[SevenNet-l3i5 (machine-learned potential)] orthorhombic Ta2S5 [Cmmm, no. 65]: cell volume = 352.0 Å³, number of atoms in the cell = 14
[DFT (r2SCAN)] rhombohedral TlYTeSe [R3m, no. 160]: unit cell volume (hexagonal axes) = 383.8 Å³, number of atoms in the cell = 12
[hybrid DFT (HSE06)] monoclinic Be2Si2P3Sb [C2, no. 5]: cell volume V = 292.2 Å³, number of formula units Z = 2
[SevenNet-0 (machine-learned potential)] NbN [P63mc]: conventional cell volume = 53.65 Å³, number of formula units Z = 2
[rev-vdW-DF2] trigonal ZrP2O6Cl2 [P-3m1, no. 164]: unit cell volume = 177.0 Å³, number of formula units Z = 1
[r²SCAN+rVV10] YBr [C2/m]: unit-cell volume = 453.1 Å³, number of formula units Z = 8
[DFT (r2SCAN)] triclinic Rh7Pt4Ga [P-1, no. 2]: unit cell volume (12 atoms) = 171.0 Å³
[r²SCAN+rVV10] monoclinic LiAgO2 [Cm, no. 8]: conventional cell volume (Z = 2) = 94.64 Å³
[DFT-PBEsol] Y2Ga2Sn2N [I4/mmm]: unit-cell volume = 292.3 Å³, number of atoms in the cell = 14
[DFT (r2SCAN)] monoclinic Ti3GeO8 [C2/m, no. 12]: unit-cell volume (Z = 2) = 243.3 Å³
[r²SCAN+SOC] Cu2ZnSnS4 [P-42c]: cell volume (16 atoms) = 317.0 Å³
[DFT-PBE] K2BiIO6 [Fm-3m]: unit-cell volume (40 atoms) = 610.4 Å³, volume per atom = 15.26 Å³
[PET-OMAD-S (machine-learned potential)] orthorhombic Ba3Al2Si2 [Immm, no. 71]: volume of the conventional unit cell (Z = 2) = 423.0 Å³
[r²SCANh] SrThN2 [R-3m]: unit cell volume (hexagonal axes) = 218.6 Å³, number of atoms in the cell = 12, volume per atom = 18.22 Å³
[DFT (r2SCAN)] cubic Mg6MnO8 [Fm-3m, no. 225]: cell volume (Z = 4) = 581.6 Å³
[DFT (r2SCAN)] tetragonal ordered Mg0.5Cd0.5Te [P4/mmm, no. 123]: unit cell volume = 109.4 Å³, number of atoms in the cell = 4, volume per atom = 27.36 Å³
[BEEF-vdW] orthorhombic Mg3InSn4 [Pmmm, no. 47]: cell volume (8 atoms) = 204.4 Å³
[DFT-PBEsol] trigonal Sr3Ga3Ge2TaO14 [P321, no. 150]: unit cell volume (23 atoms) = 309.9 Å³
[DFT (r2SCAN)] β-cristobalite SiO2 [I-42d, no. 122]: unit cell volume (Z = 4) = 180.4 Å³, volume per atom = 15.03 Å³
[r²SCAN+rVV10] half-Heusler ZrIrAs [F-43m]: volume of the unit cell (12 atoms) = 227.6 Å³
[vdW-DF-cx] monoclinic ordered Hf0.5Zr0.5N [C2/m, no. 12]: cell volume V = 188.0 Å³, number of atoms in the cell = 16
[PET-OMAD-S (machine-learned potential)] tetragonal MoGeSi [I4mm, no. 107]: unit cell volume = 84.18 Å³, number of formula units Z = 2
[DFT (r2SCAN)] cubic Sc2NiRu [Fm-3m, no. 225]: volume of the conventional unit cell = 254.9 Å³, number of formula units Z = 4
[hybrid DFT (HSE06)] SrSnTeO6 [P312]: cell volume = 131.4 Å³, number of formula units Z = 1, volume per atom = 14.60 Å³
[hybrid DFT (HSE06)] monoclinic Na2CaNb4O8 [P2/c, no. 13]: unit cell volume = 347.7 Å³, number of atoms in the cell = 30
[DFT (r2SCAN)] CaPdNiP2 [F222]: unit cell volume = 308.8 Å³, number of atoms in the cell = 20
[DFT-PBEsol] tetragonal Al2SnS [I-42d, no. 122]: unit cell volume = 392.4 Å³, number of formula units Z = 4
[DFT (r2SCAN)] tetragonal Nb3Au [P4/nmm, no. 129]: volume of the conventional unit cell (8 atoms) = 142.8 Å³
[GFN1-xTB (tight binding)] rhombohedral NiCu6 [R-3m, no. 166]: cell volume (hexagonal axes, Z = 3) = 288.5 Å³
[MS1] Li2CdSiSe3Te [Cm]: conventional cell volume = 409.0 Å³, number of formula units Z = 2
[DFT (r2SCAN)] tetragonal Ni12Ge3Sb [P4/mmm, no. 123]: unit-cell volume = 182.6 Å³, number of formula units Z = 1
[r²SCAN+SOC] Al5P2AsSb2 [R3m]: cell volume (hexagonal axes) = 731.1 Å³, number of atoms in the cell = 30